Calculated properties

We ran HSE06 hybrid DFT on the indium bismuth arsenide In2BiAs (P-4m2) and found that its calculated band gap with spin-orbit coupling is 0.00 eV. When the Th-Ru-Tl compound Th2Ru2Tl (Cmmm) is calculated with r2SCAN meta-GGA, the colour CIELAB (L*) is 77, the colour CIELAB (a*) is -1, the colour CIELAB (b*) is -2 and the colour CIELAB (C*) is 2. We ran r2SCAN meta-GGA on Pb2LaF11 (Ibam) and found that its energy above hull is 13 meV/atom, its cohesive energy is 4.12 eV/atom, its density is 5.52 g/cm³ and its formation energy with spin-orbit coupling is -2.706 eV/atom. We ran r2SCAN meta-GGA on the cadmium zinc sulfide Cd2ZnS3 (Imm2) and found that its calculated least direct gap is 1.77 eV. We ran HSE06 hybrid DFT on the lithium platinum fluoride Li2PtF6 (P4_2/mnm) and found that its calculated least direct gap is 4.83 eV, its calculated band gap with spin-orbit coupling is 4.65 eV and its calculated least direct gap with spin-orbit coupling is 4.69 eV. We ran r²SCAN+rVV10 on a C49 zirconium disilicide (010)/fcc lead (100) stack and found that its work of separation is 1.96 J/m² and its shortest distance across is 2.87 Å. When the zirconium niobium germanide Zr2NbGe6 (C222) is calculated with r2SCAN meta-GGA, the reflectance (450 nm) is 58 %, the reflectance (550 nm) is 57 %, the reflectance (633 nm) is 56 % and the reflectance (650 nm) is 57 %. When RbBiSiS4 (P21/c) is calculated with r²SCAN + SOC, the undoped Seebeck coefficient (900 K) is -389 μV/K. We ran HSE06 hybrid DFT on the (001) face of strontium palladium phosphide SrPdP (P2_13) (12.7 Å thick film) and found that its work function is 3.59 eV. We ran r2SCAN meta-GGA on the La-Rh-Ir-Ga compound LaRhIr2Ga4 (R-3m) and found that its interband ε2 (0.5 eV) is 41, its interband ε2 (0.75 eV) is 32, its interband ε2 (1 eV) is 27, its interband ε2 (1.25 eV) is 30, its interband ε2 (1.5 eV) is 22 and its interband ε2 (2 eV) is 16. We ran Boltzmann equation in r²SCAN on the cerium hafnium oxide CeHf7O16 (P1) and found that its share of the lattice thermal conductivity that is tunnelling between modes at 300 K by the Boltzmann equation in r2SCAN is 10.89 %, its ratio of the best direction's lattice thermal conductivity to the worst's at 300 K by the Boltzmann equation in r2SCAN is 1.20, its lattice thermal conductivity in its worst direction at 300 K by the Boltzmann equation in r2SCAN is 5.37 W/(m K), its mean width of the phonons, as a share of their frequency, in r2SCAN at 300 K is 2.1 % and its mean lattice thermal conductivity at 300 K by the Boltzmann equation in r2SCAN is 5.90 W/(m K). When the Sc-Co-Ni-Ir compound Sc16Co24NiIr7 (C2/m) is calculated with r2SCAN meta-GGA, the largest atomic moment is 1.64 μB, the magnetisation is 0.00 T, the size of the spin polarisation at Fermi level is 0.00 % and the lead of parallel spins over the best other order is -9 meV per magnetic atom. We ran r²SCAN+U on the thallium cobalt fluoride TlCoF4 (C2/c) and found that its volume is 14.6 Å³ per atom. When a rhombohedral germanium telluride (11-20)/monoclinic boron carbide (010) stack is calculated with r²SCAN+rVV10, the shortest distance across is 2.02 Å. We ran r²SCAN and r²SCAN+rVV10 on NaH6TeO6F (R3) and found that its static permittivity is 6.3. When Zn2TiO4 (P4322) is calculated with r2SCAN meta-GGA (remark: signs depend on the cell's orientation), the ions' part of the Pockels coefficient (r41) is 0.29 pm/V. When the (101) face of barium calcium silicide BaCaSi (Pnma) (top layer Ba, then Si, Ba and Ca) is calculated with r2SCAN meta-GGA, the outer atoms move out from slab middle (Ba) is 0.16 Å. We ran PET-OMAD-S (machine-learned potential) on Mg3Zn2O5 (R-3m) and found that its elastic constant C44 is 78.22 GPa, its Poisson's ratio (Hill average) is 0.271, its longitudinal speed of sound in a polycrystal is 7.779 km/s, its transverse speed of sound in a polycrystal is 4.363 km/s and its elastic Debye temperature is 682.4 K. When Rb2Si4O9 (P6_3/m) is calculated with r2SCAN meta-GGA, the energy above hull is 6 meV/atom, the cohesive energy is 5.90 eV/atom and the density is 3.77 g/cm³. In the lab, Rb2Si4O9 (amorphous) shows a density of 2.862 g/cm³. When Cd2SiO4 (Fd-3m) is calculated with DD-r²SCANH with spin-orbit coupling, the calculated band gap is 4.12 eV. We ran r²SCAN's bands fitted to HSE06's (with spin-orbit coupling) on ZrSe2 (P-3m1) (temperature: 300, bands: hse06, carriers: electrons, doping: 19) and found that its band gap of the bands used, in HSE06 with spin-orbit coupling is 0.42 eV. When the La-Ir-In compound La2Ir2In (Immm) is calculated with r2SCAN meta-GGA, the unscreened plasma energy of free electrons is 3.34 eV, the least unscreened plasma energy over polarisations is 2.65 eV, the lowest plasmon is 11.98 eV, the sunlight absorbed by an opaque piece is 45 %, the daylight through a 10 nm film is 29 % and the width of hyperbolic range is 0.00 eV. We ran r2SCAN meta-GGA on MnCo2 (Cmcm) and found that its unscreened plasma energy of free electrons is 5.31 eV, its least unscreened plasma energy over polarisations is 4.93 eV, its lowest plasmon is 15.83 eV, its sunlight absorbed by an opaque piece is 41 %, its daylight through a 10 nm film is 22 % and its width of hyperbolic range is 0.00 eV. When Sr2N2Cl (C2/c) (-2% biaxial strain in the (001) plane) is calculated with r2SCAN meta-GGA, the lowest optical phonon at the zone centre (negative if imaginary) is 86.92 cm⁻¹. We ran r²SCAN+rVV10 on C14H12N2S4 (P2_1/c) and found that its nearest neighbours (C–H) is 1.08 Å, its nearest neighbours (C–N) is 1.31 Å, its nearest neighbours (C–C) is 1.36 Å and its nearest neighbours (C–S) is 1.71 Å. When Y2SeS2 (Immm) is calculated with r²SCAN+rVV10, the rms displacement along one axis at 298 K (Y) is 0.088 Å, the rms displacement along one axis at 298 K (Se) is 0.131 Å and the rms displacement along one axis at 298 K (S) is 0.092 Å. We ran r²SCAN+rVV10 on Y4Sb2PSe (P2/m) and found that its interband ε2 (3 eV) is 10 and its interband ε2 (5 eV) is 8.5. When the chromium ruthenium nitride Cr3RuN (Pm-3m) is calculated with r2SCAN meta-GGA, the mean Bader charge (Cr) is 0.94 e, the mean Bader charge (Ru) is -1.11 e and the mean Bader charge (N) is -1.71 e. We ran HSE06 hybrid DFT on the gallium aluminum nitride Ga2AlN3 (Imm2) and found that its volume is 11.0 Å³ per atom. We ran r²SCAN+rVV10 on WMoTeS3 (P3m1) (remark: metallic, and in good metals electrons carry most of the heat) and found that its bulk over shear modulus is 1.49, its longitudinal sound speed is 3.87 km/s, its transverse sound speed is 2.30 km/s, its mean sound speed is 2.55 km/s, its Debye temperature is 281 K and its minimum lattice thermal conductivity is 0.65 W/(m K). We ran r2SCAN meta-GGA on the barium scandium iridium oxide Ba3ScIrO6 (R-3c) and found that its calculated band gap is 2.53 eV. We ran r2SCAN meta-GGA on aeschynite-type CaTa2O6 and found that its rms displacement at 298 K (O, a) is 0.075 Å, its rms displacement at 298 K (O, b) is 0.073 Å and its rms displacement at 298 K (O, c) is 0.076 Å.